First-principles data

We ran hybrid DFT (HSE06) on Tl2Pu2Br7 (Cmmm) and found that its calculated band gap is 0.00 eV.
When Cs3Na2UCl9 (P-3m1) is calculated with hybrid DFT (HSE06), the calculated band gap is 3.20 eV.
When FrH2AsO4 (Fdd2) is calculated with hybrid DFT (HSE06), the calculated band gap is 5.79 eV.
When rock-salt nickel oxide (in the ferromagnetic phase) is calculated with DFT (LDA), the calculated band gap is 0.00 eV. In the lab, NiO (Fm-3m) shows a band gap of 3.6 eV (direct).